Computed values

1. Ga3Os (space group P42/mnm), at 300 kelvin: r2SCAN meta-GGA heat-carrier mean free path (median) 74 nm, median group velocity v_g of the heat carriers 2.5 km s⁻¹, thermal-conductivity-weighted median phonon lifetime 23 ps
2. Ga2Ru2CaB (space group P4/mmm): r2SCAN meta-GGA bulk modulus B 135 GPa
3. La4Si2Sb (space group I-42d): r2SCAN meta-GGA mean imaginary part of the interband dielectric function from 800 to 2500 nm 18
4. Y4Hf3O12 (space group P-1), interstitial Hf, in the growth that favours it most: r2SCAN with HSE06 band edges (remark: further charges may be stable) formation energy in the -2 charge state with the Fermi level at the valence band maximum 17.03 eV
5. ZnKAsO4 (space group I-4): r2SCAN meta-GGA formation enthalpy -1.69 eV per atom
6. C14H18N12O8Zn (space group P-1): r2SCAN+rVV10 shifted to the HSE06 gap energy at which direct absorption first reaches 1 per micrometre 4.14 eV, theoretical blueshift of the absorption onset from the bandgap 0.06 eV, energy at which direct absorption first reaches 10 per micrometre 4.78 eV, direct contribution to the absorption coefficient at 589 nm 0.00 per μm, photovoltaic efficiency limit of a 0.5 μm film from direct optical transitions 0.0 %
7. Al4AgMg (space group C2/m): r2SCAN meta-GGA interband part of Im ε(ω) at a photon energy of 3 eV 9.7, interband part of Im ε(ω) at a photon energy of 5 eV 1.9
8. RuCdBa3O6 (space group R-3c): r2SCAN meta-GGA EFG V_zz (Ba) 10.5 ×10²¹ V/m², Ba-site field-gradient asymmetry parameter 0.95, absolute value of the nuclear quadrupole coupling constant of barium 59.9 MHz, max. NQR freq. (Ba) 34.2 MHz, EFG V_zz (Cd) -11.9 ×10²¹ V/m², Cd-site field-gradient asymmetry parameter 0.19